Calculated properties

Calculations on B2 Fe3 U1 (space group P6/mmm) with r²SCAN yield a unit cell volume (6 atoms) of 65.28 Å³ and a volume per atom of 10.88 Å³.
Calculations on Al1 F3 (space group P4₁32) with r²SCAN yield a unit cell volume of 196.3 Å³, a number of atoms in the cell of 16 and a volume per atom of 12.27 Å³.